DFT results

Formula	Symmetry	Functional	Principal component of the electric field gradient at the lanthanum site [×10²¹ V/m²]	Quadrupole asymmetry parameter for lanthanum	Absolute value of eQV_zz/h at the lanthanum nucleus [MHz]	Highest nuclear quadrupole resonance frequency of lanthanum [MHz]	Principal component of the electric field gradient at the copper site [×10²¹ V/m²]	Quadrupole asymmetry parameter for copper
LaCuO₃	P2₁/c	DFT-r2SCAN	-18.2	0.44	90.8	19.1	-14.9	0.04